PBEsol+DMFT run on intermetallic NiIn (space group Cmmm), at 9 GPa finished: electronic specific heat coefficient Cel/T = 2.108 mJ/(mol K²)
r²SCAN run on Sc₈P₃Te₄Se (space group R3̄m) finished: ΔE_hull = 27 meV per atom, E_coh = 4.96 eV atom⁻¹, total density of states (TDOS) at EF = 0.42 per eV per atom, Sommerfeld constant without mass enhancement = 15.8 mJ/(mol K²), crystal density = 4.88 g/cm³, DFT+SOC formation energy = -1.582 eV atom⁻¹
PBEsol+DMFT run on D019 Fe₃Ga, -0.8% uniaxial strain along [0001] finished: electronic specific heat coefficient Cel/T = 82.80 mJ/(mol K²)
r2SCAN+rVV10 run on AgPdBr₅ (silver palladium bromide) (space group C2/c) finished: ΔE_hull = 42 meV per atom, E_coh = 2.45 eV atom⁻¹, total density of states (TDOS) at EF = 0.37 per eV per atom, Sommerfeld constant without mass enhancement = 6.09 mJ/(mol K²), crystal density = 5.41 g/cm³
r²SCAN run on intermetallic MgMnIr₄Ga₂ (space group P4/mmm) finished: ΔE_hull = 0.0 meV per atom, E_coh = 5.41 eV atom⁻¹, total density of states (TDOS) at EF = 0.37 per eV per atom, Sommerfeld constant without mass enhancement = 6.96 mJ/(mol K²), crystal density = 14.74 g/cm³, DFT+SOC formation energy = -0.499 eV atom⁻¹
r²SCAN run on KAl(CO₃)₂ (space group R3̄) finished: constant-volume heat capacity (Cv, 50 K) = 20 J/(mol K), constant-volume heat capacity (Cv, 100 K) = 60 J/(mol K), constant-volume heat capacity (Cv, 200 K) = 115 J/(mol K), constant-volume heat capacity (Cv, 298 K) = 149 J/(mol K), constant-volume heat capacity (Cv, 600 K) = 203 J/(mol K), constant-volume heat capacity (Cv, 1000 K) = 229 J/(mol K)
PBEsol+DMFT run on ZrTi2V2N5 (space group I4/mmm), (110) surface, 4.2 Å film finished: electronic specific heat coefficient Cel/T = 28.00 mJ/(mol K²)
r²SCAN run on UCoP₂ (uranium cobalt phosphide) (space group P4/nmm) finished: ΔE_hull = 75 meV per atom, E_coh = 5.12 eV atom⁻¹, total density of states (TDOS) at EF = 0.60 per eV per atom, Sommerfeld constant without mass enhancement = 5.64 mJ/(mol K²), crystal density = 9.26 g/cm³, DFT+SOC formation energy = -0.887 eV atom⁻¹